Calculated properties

Formula; Space group; Method; Remark; Result
Rb4TeSe; P4/mmm; r2SCAN+rVV10; -; "unit-cell volume 278.5 Å³; number of formula units Z 1; volume per atom 46.41 Å³"
Cu3Ge4As7; R3; r2SCAN; -; "conventional cell volume (hexagonal axes, 42 atoms) 903.8 Å³; volume per atom 21.52 Å³"
Tl2ICl; P4/mmm, tetragonal; r2SCAN+rVV10; -; "conventional cell volume 127.3 Å³; number of atoms in the cell 4"
MgHg3SeTe3; R3m; PET-MAD-S 1.6 (machine-learned potential); -; volume of the conventional unit cell (hexagonal axes, 24 atoms) 803.5 Å³
CdZn15Al16O16N16; Cm; r2SCANh; -; "unit-cell volume 1416 Å³; number of atoms in the cell 128"
Ge2PoO6; P-31m, trigonal; r2SCAN; -; "volume of the conventional unit cell 101.9 Å³; number of formula units Z 1"
Ni3Sn; P63/mmc; r2SCAN; -; "unit cell volume 100.2 Å³; number of atoms in the cell 8"
Na3POSe3; Cmc21, orthorhombic; r2SCAN; -; volume of the unit cell (Z = 4) 728.0 Å³
barium titanium trisulfide; Cmmm, orthorhombic; HSE06; -; "unit-cell volume 449.2 Å³; number of formula units Z 4"
Pt2Ga; Pmma, orthorhombic; r2SCAN; -; "volume of the unit cell 358.3 Å³; number of formula units Z 8"
Zr2N2Te; P-3m1, trigonal; r2SCAN+SOC; -; unit-cell volume (5 atoms) 83.96 Å³
TaAgInSn; Pmmm, orthorhombic; r2SCAN; -; "cell volume V 78.72 Å³; number of atoms in the cell 4"
ScTaNi2Si2; Pmn21, orthorhombic; r2SCAN; -; "unit-cell volume 166.1 Å³; number of formula units Z 2; volume per atom 13.84 Å³"
InGa5BSb7; R3m; PBEsol; -; "unit cell volume (hexagonal axes) 1169 Å³; number of formula units Z 3"
Zn4Se3O; Cm, monoclinic; MACE-MPA-0 (machine-learned potential); -; volume of the unit cell (16 atoms) 324.9 Å³
Ga8Sn; I4/mmm; PBEsol; -; "conventional cell volume 341.1 Å³; number of atoms in the cell 18; volume per atom 18.95 Å³"
Rb6Au2I3Cl; C2/m; r2SCAN+rVV10; -; "cell volume 1040 Å³; number of formula units Z 2; volume per atom 43.34 Å³"
MgInAlTe4; I-4, tetragonal; r2SCAN+rVV10; -; cell volume (Z = 2) 475.6 Å³
Zr8C7; Fm-3m, cubic; r2SCAN; -; "unit-cell volume 835.8 Å³; number of formula units Z 4; volume per atom 13.93 Å³"
LiAuGa; P-62m, hexagonal; r2SCAN; -; unit cell volume (Z = 3) 144.5 Å³
Fe2PtPd4Ni5; Pm, monoclinic; MACE-MPA-0 (machine-learned potential); -; volume of the unit cell (Z = 1) 158.3 Å³
Sc7BiO4S8; I4mm, tetragonal; rev-vdW-DF2; -; "volume of the unit cell 706.0 Å³; number of atoms in the cell 40"
LuYAg6; R-3m, rhombohedral; SevenNet-l3i5 (machine-learned potential); -; unit cell volume (hexagonal axes, Z = 3) 494.8 Å³
LaLuTa2O8; C2; MACE-MPA-0 (machine-learned potential); -; cell volume V (Z = 2) 311.9 Å³
15R-ZnS; R3m; r2SCAN; -; "cell volume V (hexagonal axes) 587.2 Å³; number of atoms in the cell 30; volume per atom 19.57 Å³"
HfCoNiSi2; Cccm, orthorhombic; r2SCAN; -; "unit-cell volume 263.1 Å³; number of atoms in the cell 20"
Ta3MoCo2Cu2; P4mm, tetragonal; HSE06; -; unit cell volume (8 atoms) 116.7 Å³
TiFe2Cd; P4/mmm, tetragonal; MS1; doubtful; "unit cell volume 60.02 Å³; number of atoms in the cell 4"
Al3Hf2C2N3; Imm2, orthorhombic; MACE-MPA-0 (machine-learned potential); -; "unit cell volume 208.9 Å³; number of atoms in the cell 20"
Si6C3SnGe2; Fmm2, orthorhombic; HSE06; -; "unit cell volume 814.5 Å³; number of formula units Z 4; volume per atom 16.97 Å³"
WO3; Pna21; r2SCAN+U; -; "volume of the unit cell (Z = 12) 725.3 Å³; volume per atom 15.11 Å³"
YLaAl4; F-43m; SOGGA; -; "volume of the unit cell (Z = 4) 498.0 Å³; volume per atom 20.75 Å³"